DFT results

Crystal	Symmetry	Theory	Unit cell volume (16 atoms) [Å³]
VWTa2C4	Amm2	PET-OMat-S (machine-learned potential)	172.1